Sn₂Pb₂S₃Se in R-3m was studied in DFT-r2SCAN, where its lowest optical phonon at the zone centre (negative if imaginary) equals -48.37 cm⁻¹. MgTlSbS₃ in P2₁/m was studied in r2SCAN+rVV10, where its energy above hull equals 98 meV/atom, its cohesive energy equals 3.45 eV/atom, its density equals 4.66 g/cm³ and its formation energy with spin-orbit coupling equals -0.719 eV/atom. Within PET-OMat-S (machine-learned potential), Sr₂P in Pnnm is found to have a volume of 38 Å³ per atom. Within DFT-r2SCAN, PdCu₅S₄ in Pmmn is found to have a resistivity times mean free path along worst axis of 24.9 ×10⁻¹⁶ Ω m². Sn₄SrSe₂S₃ in Imm2 was studied in HISS+SOC (remark: doubtful: the cell and its end members may not have kept one structure), where its energy of mixing from SrSn4Se5 and SrSn4S5 in the Immm structure equals 4.619 meV/atom. Within DFT-r2SCAN, CuPd₆Rh in P4/mmm is found to have a permittivity at 633 nm (ε1) of -18 and a permittivity at 633 nm (ε2) of 22. Sn₂Ga₆Zn in C2/m was studied in DFT-r2SCAN, where its interband ε2 (3 eV) equals 13 and its interband ε2 (5 eV) equals 2.9. Ru(10-11) grown on Ba₂OTe(001) was studied in r2SCAN+rVV10, where its shortest distance across equals 2.70 Å and its interface dipole equals 2.93 eV. Within DFT-r2SCAN, Ga₃RuCo₂Zr₃ in P-62m is found to have an absorption of a small sphere in water (400 to 700 nm) of 9.5 μm²/μm³ and an absorption of a small sphere in water (700 to 1350 nm) of 4.5 μm²/μm³. Ga on Zr's site next to N on O's site in monoclinic ZrO2 in P21/c was studied in DFT-r2SCAN (remark: Ga_Zr–N_O(+6) may not be converged), where its transition level above valence band (+6/+4) equals -0.44 eV. Within DFT-r2SCAN, the (12-2) surface of Ni5Pt6 in P1 (ending in Ni5Pt6 over Ni5Pt6) is found to have a work function of 5.2 eV. Within r2SCAN with HSE06 band edges, an O vacancy defect in alpha-Ga₂O₃ in R-3c (remark: further charges may be stable) is found to have an emission width at 300 K (hole capture at charge 0) of 0.70 eV. AlB₂N₃ in Cm (+1% biaxial strain in the (001) plane) was studied in DFT (LDA), where its volume equals 9 Å³ per atom. Within r2SCAN+rVV10, a random alloy of ZnSnSbP in I-42d is found to have an energy of formation of -0.1 eV per atom. Within r2SCAN+rVV10, TiSi₂(021) [Cmcm] grown on SrAl₄O₇(110) (remark: this method failed a lab check: work of separation) is found to have a work of separation of 1.38 J/m². Within DFT-r2SCAN, Ag9Zn2Ga in P4/mmm is found to have an electrons per atom (filled shells, Ga 4p) of 2.6 and a band centre from the Fermi level (filled shells, Ga 4p) of -3.32 eV. Within r2SCAN + SOC, CoFeGe₄ in Cmmm is found to have an orbital moments (spins along b, Co) of 0.019 μB. Within DFT-r2SCAN, AuNiMn in Cmcm is found to have a quadrupole coupling size (Ni) of 5.61 MHz and a highest NQR line (Ni) of 2.81 MHz. Mg3AlSn4 in Pmmm was studied in PET-MAD-S 1.6 (machine-learned potential), where its shear modulus (Hill average) equals 11.82 GPa, its Young's modulus (Hill average) equals 32.68 GPa, its Poisson's ratio (Hill average) equals 0.383, its longitudinal speed of sound in a polycrystal equals 3.446 km/s, its transverse speed of sound in a polycrystal equals 1.502 km/s and its elastic Debye temperature equals 178.2 K. C₂₂H₂₄CuN₄O₄ in P-1 was studied in r2SCAN+rVV10, where its elastic constant (C24) equals 1.8 GPa, its elastic constant (C25) equals -4.2 GPa, its elastic constant (C26) equals -8.8 GPa, its elastic constant (C34) equals 0.8 GPa, its elastic constant (C35) equals -1.3 GPa and its elastic constant (C36) equals 1.5 GPa. Within DFT-r2SCAN, SrCuCr2O8 in P-1 (at 300 K) is found to have a median speed (heat carriers along the worst direction) of 1.1 km/s and a median lifetime (heat carriers along the worst direction) of 1.1 ps. ZnSrSb₂ in Pnma was studied in DFT-r2SCAN, where its shear modulus equals 24 GPa and its Young's modulus equals 61 GPa. Dy on Ge's site in β-GeSe2 in P21/c (site 4e at 0.17 0.15 0.28) was studied in r2SCAN+rVV10 with HSE06 band edges, where its zero phonon line (electron capture at charge 0) equals 1.74 eV, its relaxation energy (electron capture at charge 0) equals 0.97 eV, its mean phonon energy (electron capture at charge 0) equals 14 meV, its classical barrier to nonradiative capture (electron capture at charge 0) equals 0.15 eV, its emission peak if radiative (electron capture at charge 0) equals 0.77 eV and its emission width at 300 K (electron capture at charge 0) equals 0.54 eV. Au₂YNaAs₂ in Pnnm was studied in r2SCAN+rVV10, where its volume equals 21 Å³ per atom. HfFe4Pd in F-43m was studied in optB88-vdW, where its density of states within about 0.2 eV of the Fermi level equals 0.931 states/eV per atom, its spin polarisation near the Fermi level equals -29.32 % and its largest spin moment on one atom equals 2.132 μB. ZnNi₃La₂As₄ in P-4m2 was studied in DFT-r2SCAN, where its nearest neighbours (Ni–As) equals 2.39 Å, its nearest neighbours (Zn–As) equals 2.52 Å and its nearest neighbours (La–As) equals 3.18 Å. S on As's site in MgAs2 in I4122 (in the growth that favours it most) was studied in r2SCAN with HSE06 band edges, where its formation energy with Fermi level at valence band top (charge +1) equals 1.12 eV, its formation energy with Fermi level at valence band top (charge 0) equals 2.29 eV and its formation energy with Fermi level at valence band top (charge -1) equals 3.56 eV. Within DFT-r2SCAN, Al₂VTi₃C₂ in P3m1 is found to have a permittivity at 633 nm (ε1) of 5.2 and a permittivity at 633 nm (ε2) of 15. Within r2SCAN+rVV10 with HSE06 band edges, interstitial Ba in BaTeS3 in Pnma (remark: further charges may be stable) is found to have a zero phonon line (electron capture at charge +1) of 1.42 eV, a relaxation energy (electron capture at charge +1) of 0.67 eV, a mean phonon energy (electron capture at charge +1) of 18 meV, a lower bound on the Huang Rhys factor (electron capture at charge +1) of 36.9, a classical barrier to nonradiative capture (electron capture at charge +1) of 0.21 eV and an emission peak if radiative (electron capture at charge +1) of 0.75 eV. Within DFT-HSE06, MgSr₂Ge₂O₇ in P-42₁m is found to have a computed least direct gap of 5.58 eV and a computed band gap with spin-orbit coupling of 5.48 eV. Pt₂IrRh in Pmm2 was studied in DFT-r2SCAN, where its field gradient Vzz (Rh) equals 0.28 ×10²¹ V/m². ZrSiSe in P4/nmm was studied in DFT-r2SCAN (remark: metallic, and in good metals electrons carry most of the heat), where its electronic thermal conductivity by Wiedemann Franz at 300 K equals 34 W/(m K), its bulk over shear modulus equals 1.30, its longitudinal sound speed equals 5.06 km/s, its transverse sound speed equals 3.12 km/s, its mean sound speed equals 3.44 km/s, its Debye temperature equals 385 K and its minimum lattice thermal conductivity equals 0.89 W/(m K).